First-principles data

AlHfS (space group No. 129) was studied in rev-vdW-DF2, where its unit cell volume (6 atoms) equals 106.9 Å³.
Within DFT (PBEsol), AsBi (space group No. 12) is found to have a unit cell volume (Z = 4) of 221.1 Å³ and a volume per atom of 27.63 Å³.
Ag2Au3Zn (space group P4/mmm) was studied in DFT (r2SCAN), where its unit-cell volume (6 atoms) equals 100.7 Å³.
Within DFT (r2SCAN), HP2O3 (space group No. 1) is found to have a unit cell volume (Z = 4) of 419.0 Å³.
Mo2As2O (space group R-3m) was studied in BLYP, where its unit cell volume (hexagonal axes) equals 329.3 Å³ and its number of formula units Z equals 3.
Within vdW-DF3-opt2, Mg3Y3RhAgZn (space group P-6) is found to have a cell volume (Z = 1) of 197.2 Å³.
Pt2CoCr (space group No. 123) was studied in DFT (r2SCAN), where its cell volume equals 56.20 Å³ and its number of atoms in the cell equals 4.
Ag4HfBa (space group No. 51) was studied in DFT (r2SCAN), where its cell volume V (Z = 4) equals 585.8 Å³.
Cd3Mg2Te5 (space group Imm2) was studied in DFT (LDA), where its conventional cell volume equals 667.5 Å³ and its number of formula units Z equals 2.
RbHgInBr6 (space group P312) was studied in DFT (PBEsol), where its volume of the unit cell equals 328.8 Å³ and its number of atoms in the cell equals 9.
Cd2Mg3O5 (space group No. 139) was studied in SevenNet-l3i5 (machine-learned potential), where its volume of the conventional unit cell (20 atoms) equals 230.8 Å³.
C3H9ClSi (space group No. 11) was studied in rVV10, where its volume of the conventional unit cell (28 atoms) equals 298.2 Å³.
Ni3CuFe8 (space group No. 164) was studied in EAM (force field), where its unit cell volume equals 138.4 Å³ and its number of atoms in the cell equals 12.
cubic perovskite rubidium manganese trifluoride (space group No. 221) was studied in LAK, where its unit cell volume (5 atoms) equals 75.72 Å³ and its volume per atom equals 15.14 Å³.
Within DFT (r2SCAN), W2Fe3V3Hf4 (space group No. 166) is found to have a cell volume V (hexagonal axes) of 1153 Å³, a number of atoms in the cell of 72 and a volume per atom of 16.01 Å³.
Within PET-MAD-S 1.6 (machine-learned potential), Al2Sc5N7 (space group No. 166) is found to have a volume of the unit cell (hexagonal axes) of 436.7 Å³, a number of formula units Z of 3 and a volume per atom of 10.40 Å³.
Within DFT (r2SCAN), Hg5Lu (space group No. 65) is found to have a unit-cell volume of 278.3 Å³ and a number of atoms in the cell of 12.
Pt6HfSi6 (space group No. 191) was studied in TPSS, where its volume of the unit cell (Z = 1) equals 201.9 Å³.
Within DFT (r2SCAN), Mg3Sr2S5 (space group No. 12) is found to have a volume of the conventional unit cell (20 atoms) of 436.8 Å³.
CaCsSb (space group No. 129) was studied in r2SCAN+rVV10, where its unit-cell volume equals 255.5 Å³ and its number of formula units Z equals 2.
Within DFT (r2SCAN), BeZnCdTe3 (space group Cc) is found to have a unit cell volume (Z = 4) of 679.8 Å³.
Cu5InP (space group P4/mmm) was studied in PET-OMat-S (machine-learned potential), where its unit cell volume equals 98.38 Å³ and its number of atoms in the cell equals 7.
Within r2SCAN+U+rVV10, W2NiO7 (space group No. 13) is found to have a unit cell volume of 449.6 Å³, a number of formula units Z of 4 and a volume per atom of 11.24 Å³.
Within PET-OMAD-S (machine-learned potential), AgCd2AlSe4 (space group Cm) is found to have a cell volume V of 418.2 Å³ and a number of atoms in the cell of 16.